DFT results

At the HSE level, Mg9Si5 (magnesium silicide) [#155] shows a computed minimum direct energy gap of 0.52 eV, a computed band gap including spin-orbit coupling of 0.28 eV and a computed spin-orbit-corrected direct band-gap energy of 0.51 eV. At the HSE level, Sc3Se4O12F [#173] shows a computed minimum direct energy gap of 5.88 eV and a computed band gap including spin-orbit coupling of 5.79 eV. At the HSE level, Ba3Pt2O7 [Cc] shows a computed minimum direct energy gap of 0.67 eV. According to HSE, Li2BaV2O7 (lithium barium vanadium oxide) [#155] has a computed minimum direct energy gap of 5.13 eV and a computed band gap including spin-orbit coupling of 5.10 eV.